junction between Zn0.4375Mg0.5625S0.3125Se0.6875 and Ge on a (110) Ge substrate; HSE06+SOC (remark: this method failed a lab check: barrier for electrons); conduction band lineup (Ge measured from Zn0.4375Mg0.5625S0.3125Se0.6875) -0.273 eV
Fe2Ni7 intermetallic (P-62m); r2SCAN; interband part of Im ε(ω) at a photon energy of 3 eV 14; interband part of Im ε(ω) at a photon energy of 5 eV 5.3